First-principles data

Q: What does r²SCAN give for Mg3Pd3Zn2 (11-23) (space group R3m, no. 160)?
A: The surface energy γ is 1.1 J m⁻².